C$_{20}$H$_{12}$F$_{6}$O$_{4}$ in P$\bar{1}$, no. 2
functional: r2SCAN+rVV10
average volume of carbon atoms by Bader partitioning: 8.9 Å³
average volume of hydrogen atoms by Bader partitioning: 5.6 Å³
average volume of oxygen atoms by Bader partitioning: 15.1 Å³
average volume of fluorine atoms by Bader partitioning: 15.5 Å³

Ba$_{4}$S in Pm$\bar{3}$m, no. 221
functional: r2SCAN+rVV10
average volume of barium atoms by Bader partitioning: 53.2 Å³
average volume of sulfur atoms by Bader partitioning: 37.6 Å³

Ca2Rh2Sn3 in C2/m
functional: r²SCAN
average volume of calcium atoms by Bader partitioning: 14.5 Å³
average volume of rhodium atoms by Bader partitioning: 24.9 Å³
average volume of tin atoms by Bader partitioning: 26.1 Å³

Cs$_{3}$F$_{8}$NiRb$_{3}$ in R$\bar{3}$m, no. 166
functional: r2SCAN+U
average volume of cesium atoms by Bader partitioning: 34.1 Å³
average volume of rubidium atoms by Bader partitioning: 25.9 Å³
average volume of nickel atoms by Bader partitioning: 9.4 Å³
average volume of fluorine atoms by Bader partitioning: 16.5 Å³

CsSm2AgS4 in Cmcm
functional: r2SCAN+rVV10
average volume of cesium atoms by Bader partitioning: 33.4 Å³
average volume of silver atoms by Bader partitioning: 19.3 Å³
average volume of samarium atoms by Bader partitioning: 18.3 Å³
average volume of sulfur atoms by Bader partitioning: 30.1 Å³

Ga$_{2}$LaMgPt$_{2}$ in P$\bar{3}$m1, no. 164
functional: r²SCAN
average volume of lanthanum atoms by Bader partitioning: 22.2 Å³
average volume of magnesium atoms by Bader partitioning: 5.6 Å³
average volume of platinum atoms by Bader partitioning: 28.3 Å³
average volume of gallium atoms by Bader partitioning: 16.7 Å³

Fe$_{2}$SiTi in Fm$\bar{3}$m, no. 225
functional: r²SCAN
average volume of iron atoms by Bader partitioning: 12.0 Å³
average volume of titanium atoms by Bader partitioning: 8.4 Å³
average volume of silicon atoms by Bader partitioning: 12.6 Å³

F$_{5}$InNaRb in C2/c, no. 15
functional: r²SCAN
average volume of rubidium atoms by Bader partitioning: 27.1 Å³
average volume of sodium atoms by Bader partitioning: 9.2 Å³
average volume of indium atoms by Bader partitioning: 11.2 Å³
average volume of fluorine atoms by Bader partitioning: 18.2 Å³

GaHf$_{6}$Zn in P4/mmm, no. 123
functional: r²SCAN
average volume of hafnium atoms by Bader partitioning: 19.1 Å³
average volume of zinc atoms by Bader partitioning: 20.7 Å³
average volume of gallium atoms by Bader partitioning: 22.7 Å³

Al$_{3}$Nb$_{2}$ in Fdd2, no. 43
functional: r²SCAN
average volume of niobium atoms by Bader partitioning: 18.4 Å³
average volume of aluminum atoms by Bader partitioning: 14.8 Å³

Ag$_{3}$Sn in Fm$\bar{3}$m, no. 225
functional: r²SCAN
average volume of silver atoms by Bader partitioning: 18.3 Å³
average volume of tin atoms by Bader partitioning: 21.1 Å³

B$_{6}$Ba$_{2}$O$_{12}$Pb in R$\bar{3}$, no. 148
functional: r²SCAN
average volume of barium atoms by Bader partitioning: 25.4 Å³
average volume of lead atoms by Bader partitioning: 21.8 Å³
average volume of boron atoms by Bader partitioning: 1.7 Å³
average volume of oxygen atoms by Bader partitioning: 16.6 Å³

TaPt5 in Cmmm
functional: r²SCAN
average volume of tantalum atoms by Bader partitioning: 11.4 Å³
average volume of platinum atoms by Bader partitioning: 16.4 Å³

MgO$_{6}$ReSr$_{2}$ in C2/m, no. 12
functional: r²SCAN
average volume of strontium atoms by Bader partitioning: 15.8 Å³
average volume of magnesium atoms by Bader partitioning: 4.4 Å³
average volume of rhenium atoms by Bader partitioning: 9.0 Å³
average volume of oxygen atoms by Bader partitioning: 12.9 Å³

AlSc$_{7}$ in Fm$\bar{3}$m, no. 225
functional: r²SCAN
average volume of scandium atoms by Bader partitioning: 18.8 Å³
average volume of aluminum atoms by Bader partitioning: 40.1 Å³

C$_{24}$H$_{34}$N$_{2}$O$_{10}$ in P$\bar{1}$, no. 2
functional: r2SCAN+rVV10
average volume of carbon atoms by Bader partitioning: 8.2 Å³
average volume of hydrogen atoms by Bader partitioning: 5.6 Å³
average volume of oxygen atoms by Bader partitioning: 17.2 Å³
average volume of nitrogen atoms by Bader partitioning: 11.9 Å³

Pu$_{2}$ScTe$_{6}$Tl$_{3}$ in C2/m, no. 12
functional: r2SCAN+rVV10
average volume of thallium atoms by Bader partitioning: 32.1 Å³
average volume of scandium atoms by Bader partitioning: 12.3 Å³
average volume of plutonium atoms by Bader partitioning: 23.4 Å³
average volume of tellurium atoms by Bader partitioning: 42.2 Å³

ScGa6Al2 in P21/c
functional: r²SCAN
average volume of scandium atoms by Bader partitioning: 11.2 Å³
average volume of gallium atoms by Bader partitioning: 20.1 Å³
average volume of aluminum atoms by Bader partitioning: 14.1 Å³

Ba$_{3}$O$_{9}$Sn$_{2}$V in C2/m, no. 12
functional: r2SCAN+U
average volume of barium atoms by Bader partitioning: 21.0 Å³
average volume of tin atoms by Bader partitioning: 9.6 Å³
average volume of vanadium atoms by Bader partitioning: 7.0 Å³
average volume of oxygen atoms by Bader partitioning: 12.6 Å³

Ba$_{5}$Ca$_{4}$Mg$_{2}$ in Pbam, no. 55
functional: r²SCAN
average volume of barium atoms by Bader partitioning: 44.0 Å³
average volume of calcium atoms by Bader partitioning: 53.6 Å³
average volume of magnesium atoms by Bader partitioning: 58.3 Å³

Gd$_{6}$Ni$_{2}$Sn in Immm, no. 71
functional: r²SCAN
average volume of gadolinium atoms by Bader partitioning: 24.3 Å³
average volume of nickel atoms by Bader partitioning: 24.5 Å³
average volume of tin atoms by Bader partitioning: 40.7 Å³

O$_{6}$RuSrTi in P2, no. 3
functional: r²SCAN
average volume of strontium atoms by Bader partitioning: 17.6 Å³
average volume of titanium atoms by Bader partitioning: 6.9 Å³
average volume of ruthenium atoms by Bader partitioning: 9.4 Å³
average volume of oxygen atoms by Bader partitioning: 14.8 Å³

BaIn$_{8}$Ni$_{2}$O$_{15}$ in Cmc2$_{1}$, no. 36
functional: r2SCAN+U
average volume of barium atoms by Bader partitioning: 25.5 Å³
average volume of nickel atoms by Bader partitioning: 8.9 Å³
average volume of indium atoms by Bader partitioning: 11.8 Å³
average volume of oxygen atoms by Bader partitioning: 13.4 Å³

C11H15ClN4 in P21
functional: r2SCAN+rVV10
average volume of carbon atoms by Bader partitioning: 9.0 Å³
average volume of hydrogen atoms by Bader partitioning: 6.0 Å³
average volume of nitrogen atoms by Bader partitioning: 16.8 Å³
average volume of chlorine atoms by Bader partitioning: 33.9 Å³

AlFe$_{2}$GaNi$_{2}$Ti$_{2}$ in P$\bar{4}$m2, no. 115
functional: r²SCAN
average volume of titanium atoms by Bader partitioning: 9.4 Å³
average volume of iron atoms by Bader partitioning: 15.0 Å³
average volume of nickel atoms by Bader partitioning: 15.4 Å³
average volume of gallium atoms by Bader partitioning: 13.5 Å³
average volume of aluminum atoms by Bader partitioning: 7.0 Å³

Cr$_{5}$V$_{6}$W in Cmmm, no. 65
functional: r²SCAN
average volume of vanadium atoms by Bader partitioning: 11.2 Å³
average volume of tungsten atoms by Bader partitioning: 19.9 Å³
average volume of chromium atoms by Bader partitioning: 13.7 Å³

CoO$_{3}$Sm in Pnma, no. 62
functional: r2SCAN+U
average volume of samarium atoms by Bader partitioning: 14.0 Å³
average volume of cobalt atoms by Bader partitioning: 7.1 Å³
average volume of oxygen atoms by Bader partitioning: 10.6 Å³

Ce4UO8S2 in R-3m
functional: r2SCAN+rVV10
average volume of cerium atoms by Bader partitioning: 16.2 Å³
average volume of uranium atoms by Bader partitioning: 14.7 Å³
average volume of oxygen atoms by Bader partitioning: 12.7 Å³
average volume of sulfur atoms by Bader partitioning: 29.8 Å³

La2Ni4As3P in P-4m2
functional: r²SCAN
average volume of lanthanum atoms by Bader partitioning: 20.0 Å³
average volume of nickel atoms by Bader partitioning: 12.9 Å³
average volume of arsenic atoms by Bader partitioning: 19.2 Å³
average volume of phosphorus atoms by Bader partitioning: 17.2 Å³

IrRh$_{6}$V in P4/mmm, no. 123
functional: r²SCAN
average volume of vanadium atoms by Bader partitioning: 9.2 Å³
average volume of rhodium atoms by Bader partitioning: 14.1 Å³
average volume of iridium atoms by Bader partitioning: 15.3 Å³

CsNaPtP2 in Cmcm
functional: r2SCAN+rVV10
average volume of cesium atoms by Bader partitioning: 34.0 Å³
average volume of sodium atoms by Bader partitioning: 10.3 Å³
average volume of platinum atoms by Bader partitioning: 23.9 Å³
average volume of phosphorus atoms by Bader partitioning: 28.1 Å³

NiPdRh$_{2}$ in P4/mmm, no. 123
functional: r²SCAN
average volume of nickel atoms by Bader partitioning: 10.5 Å³
average volume of rhodium atoms by Bader partitioning: 14.6 Å³
average volume of palladium atoms by Bader partitioning: 14.4 Å³